DFT results

BaCaZn10 in Pmmm, no. 47 by r²SCAN => colour CIELAB (L*) 85, colour CIELAB (a*) -2, colour CIELAB (b*) -1, colour CIELAB (C*) 3
CaMg2Ga4 in C2/c by r²SCAN => colour CIELAB (L*) 80, colour CIELAB (a*) 1, colour CIELAB (b*) -1, colour CIELAB (C*) 2